Calculated properties

## monoclinic CdHg2S2Se (space group C2, no. 5), chlorine atom occupying a selenium lattice site, 1 in every 4 substituted
HSE06+D3(BJ) results
remark: doubtful: it includes the strain energy of another functional's geometry
substitutional energy: 0.49 eV

## orthorhombic MnRh6Ga (space group Pmmm, no. 47), indium atom occupying a gallium lattice site, 1 in every 4 substituted
PET-OMat-S (machine-learned potential) results
substitutional energy: 0.80 eV

## monoclinic ZrAg5 (space group C2/m, no. 12), gold atom occupying a silver lattice site (next to 12 Ag), 1 in every 30 substituted
DFT-PBEsol results
substitutional energy: -0.11 eV

## tetragonal Ag2Cu3 (space group P4_2/m, no. 84), iron atom occupying a copper lattice site (next to 6 Ag and 6 Cu), 1 in every 18 substituted
DFT (LDA) results
remark: doubtful: it includes the strain energy of another functional's geometry
substitutional energy: 1.04 eV

## rhombohedral P4N3Cl11 (space group R3, no. 146), silicon atom occupying a nitrogen lattice site, 1 in every 6 substituted
DFT-r2SCAN results
remark: doubtful
substitutional energy: 3.16 eV

## NbNi2Al (space group P63/mmc), Ga substituting for Al, 1 in 8
PET-MAD-S 1.6 (machine-learned potential) results
substitutional energy: 0.30 eV

## NaPbIrH6 (space group F-43m), Mn substituting for Ir, 1 in 4
AM05 results
substitutional energy: 2.51 eV

## NbSnS3Se (space group P3m1), Pb substituting for Sn (next to 6 S), 1 in 6
MACE-MPA-0 (machine-learned potential) results
remark: doubtful: it includes the strain energy of another functional's geometry
substitutional energy: 1.47 eV